Calculations on Y2Ge (space group P-31m) with the learned potential PET-MAD, at its own relaxed structure and not DFT's yield a volume in a learned potential, at its own relaxed structure of 26.31 Å³ per atom, a formation energy in a learned potential, at its own relaxed structures of -0.777 eV per atom and an energy above rivals in a learned potential, at its own relaxed structures of 63 meV per atom.
Calculations on FeMn<sub>4</sub>Ge<sub>4</sub> (space group P-31m, trigonal) with the learned potential PET-OMATPES, at its own relaxed structure and not DFT's yield a volume in a learned potential, at its own relaxed structure of 14.25 Å³ per atom, a formation energy in a learned potential, at its own relaxed structures of -0.107 eV per atom and an energy above rivals in a learned potential, at its own relaxed structures of 124 meV per atom.